Computed values

GGA-PBE gives PtZrSi in Pnma a conventional cell volume of 198.2 Å³ and a number of atoms in the cell of 12.
r2SCAN meta-GGA gives Al6Fe3MoSi2 in P4/mmm a cell volume V (Z = 3) of 469.1 Å³.
SOGGA11 gives HgZnSe2 in Cm a conventional cell volume (16 atoms) of 449.7 Å³.
EAM (force field) predicts that Al6Cu6Ti in Immm has a unit cell volume of 394.7 Å³ and a number of atoms in the cell of 26.
r2SCAN meta-GGA predicts that orthorhombic perovskite rubidium niobate has a unit cell volume (Z = 2) of 137.9 Å³.
GGA-PBEsol gives Hf2CSb in R-3m a cell volume V (hexagonal axes, Z = 3) of 206.0 Å³.
PET-OMat-S (machine-learned potential) predicts that CsVAs2O7 in C2 has a cell volume V of 439.5 Å³ and a number of formula units Z of 2.
GGA-PBEsol gives CdFr2Te2 in Ibam a conventional cell volume of 915.0 Å³ and a number of atoms in the cell of 20.
r2SCAN+U+rVV10 gives CsMnCl3 (cesium manganese chloride) in R-3m a unit cell volume (hexagonal axes, 45 atoms) of 1238 Å³.
r2SCAN meta-GGA gives galena (lead sulfide) in Fm-3m a volume of the conventional unit cell (Z = 4) of 213.2 Å³ and a volume per atom of 26.65 Å³.
SCAN predicts that ZrK2PoO6 in Fm-3m has a conventional cell volume of 557.9 Å³, a number of atoms in the cell of 40 and a volume per atom of 13.95 Å³.
r2SCAN meta-GGA gives SrCO3 (strontium carbonate) in P21/m a cell volume V of 133.6 Å³, a number of formula units Z of 2 and a volume per atom of 13.36 Å³.
r2SCAN meta-GGA gives CuPdGe in P-62m a volume of the conventional unit cell of 125.1 Å³, a number of formula units Z of 3 and a volume per atom of 13.90 Å³.
r2SCAN+rVV10 gives RhTe2Br in C2/m a unit cell volume of 435.8 Å³, a number of atoms in the cell of 16 and a volume per atom of 27.24 Å³.
r2SCAN meta-GGA gives Mg2CaAs2 in P-3m1 a conventional cell volume (5 atoms) of 116.5 Å³.
r2SCAN+rVV10 gives V2GdO4 in Pnma a unit cell volume (Z = 4) of 302.7 Å³.
AM05 predicts that cubic strontium stannate has a unit cell volume (Z = 1) of 67.32 Å³ and a volume per atom of 13.46 Å³.
r2SCAN+U+rVV10 gives SnMn2CsCl8 in P-3 a cell volume V of 334.2 Å³ and a number of formula units Z of 1.
r2SCANh predicts that c-zirconium(IV) nitride in I-43d has a cell volume V (28 atoms) of 309.4 Å³ and a volume per atom of 11.05 Å³.
SevenNet-l3i5 (machine-learned potential) predicts that ZnHgMgTe3 in P3m1 has a unit cell volume of 161.8 Å³ and a number of formula units Z of 1.
HSE06 hybrid DFT predicts that TiCa2O4 in I4/mmm has a unit-cell volume (14 atoms) of 173.2 Å³ and a volume per atom of 12.37 Å³.
r2SCAN meta-GGA predicts that GaAl3La4 in Cm has a cell volume of 470.7 Å³, a number of formula units Z of 2 and a volume per atom of 29.42 Å³.
r2SCAN meta-GGA predicts that Sn3Ta2Hf in Fmmm has a unit cell volume of 3036 Å³ and a number of formula units Z of 24.
r2SCAN-L predicts that CdCa3O in Pm-3m has a cell volume (5 atoms) of 115.0 Å³ and a volume per atom of 23.00 Å³.
GGA-PBEsol predicts that TaW2ZrSi4 in C2/m has a cell volume V of 248.6 Å³ and a number of formula units Z of 2.
GGA-PBE predicts that InPtLu in P-62m has a unit-cell volume of 191.4 Å³, a number of atoms in the cell of 9 and a volume per atom of 21.27 Å³.
r2SCAN meta-GGA predicts that Mn2HoPN in Cmcm has a volume of the unit cell of 275.0 Å³, a number of formula units Z of 4 and a volume per atom of 13.75 Å³.
HSE06 hybrid DFT predicts that Tl3Pt2 in P-3m1 has a volume of the conventional unit cell (5 atoms) of 110.8 Å³.
PET-MAD-S 1.6 (machine-learned potential) gives PtRaBr6 in R-3m a volume of the conventional unit cell (hexagonal axes) of 779.4 Å³ and a number of formula units Z of 3.
SevenNet-0 (machine-learned potential) gives AlScY2O6 in P-6m2 a unit cell volume (Z = 1) of 130.0 Å³.
r2SCAN+rVV10 predicts that Cs2HgSiTe4 in C2 has a unit cell volume of 645.9 Å³ and a number of atoms in the cell of 16.
r2SCAN meta-GGA gives Hg2SnMg2S5 in R3m a conventional cell volume (hexagonal axes) of 611.2 Å³ and a number of formula units Z of 3.